[AM05] monoclinic ordered Ta0.75Nb0.25N in C2: conventional cell volume = 170.2 Å³, number of atoms in the cell = 16, volume per atom = 10.64 Å³
[GFN1-xTB (tight binding)] hexagonal InAs in P63/mmc (remark: doubtful: it relaxed to a cell whose proportions differ from the given one's by over 8%): conventional cell volume (Z = 2) = 76.64 Å³
[PET-OMat-S (machine-learned potential)] rutile-type ZrO2 in P42/mnm: conventional cell volume (6 atoms) = 78.50 Å³
[OFR2] tetragonal CaLiPb in I4/mmm: conventional cell volume (12 atoms) = 314.2 Å³
[r²SCAN] orthorhombic Fe9Al2B9 in Cmcm: conventional cell volume (80 atoms) = 684.8 Å³
[r²SCAN] orthorhombic Ba2Zn3Ge5 in Ibam: conventional cell volume = 886.4 Å³, number of formula units Z = 4
[r²SCAN] hexagonal InV3O9 in P-6c2: conventional cell volume (Z = 2) = 493.0 Å³
[PBEsol] orthorhombic CaIrSn2 in Cmcm: conventional cell volume (Z = 4) = 348.8 Å³